| formula | space group | method | remark | result | measured |
|---|---|---|---|---|---|
| SrMoO4 | I41/amd | DFT (r2SCAN) | - | density ρ 4.089 g/cc; average nearest-neighbor distance ⟨d_NN⟩ 1.893 Å; lattice parameter along the a axis 7.677 Å; lattice constant c 6.824 Å; average distance from the Sr site to its 8 nearest neighbors 2.615 Å | SrMoO4 (I41/a): density 4.662 g/cm³ (298 K) |
| Hf8Zr13Nb6N27 | Fm-3m | DFT (r2SCAN) | - | density ρ 9.39 g/cc; energy relative to the most stable decomposition products 76 meV atom⁻¹; cohesive energy (E_coh) 7.17 eV/atom; Fermi-level density of states 0.34 per eV per atom | - |
| Rb3PbF6 | P21/c | DFT (r2SCAN) | - | density ρ 4.49 g/cc; energy relative to the most stable decomposition products 46 meV atom⁻¹; cohesive energy (E_coh) 3.72 eV/atom | - |
| Bi2O2ICl | Pmma | r²SCAN+rVV10 | - | density ρ 7.39 g/cc; energy relative to the most stable decomposition products 15 meV atom⁻¹; cohesive energy (E_coh) 3.55 eV/atom | - |
| amorphous In63Sn20Ga17 oxide | - | r²SCAN+rVV10 | a learned potential made the glass | density ρ 6.677 g/cc; modulus of elasticity 118.917 GPa; average cation coordination 5.600; average bond length d_avg 2.111 Å; E_form -1.818 eV/atom | - |
| amorphous In58Sn42 oxide | - | r²SCAN+rVV10 | a learned potential made the glass | density ρ 6.77 g/cc | - |
| BaY | P63/mmc | DFT (r2SCAN) | - | density ρ 4.385 g/cc; average nearest-neighbor distance ⟨d_NN⟩ 3.863 Å; lattice parameter along the a axis 3.863 Å; lattice constant c 13.26 Å; average distance from the Y site to its 12 nearest neighbors 3.929 Å | - |
| amorphous Ge-Se-Si-Te (34.3 at.% Se, 16 at.% Si and 14.7 at.% Te, balance Ge) | - | a learned potential | - | density ρ 4.324 g/cc; atomic number density 34.369 atoms/nm³; average coordination 3.048 | - |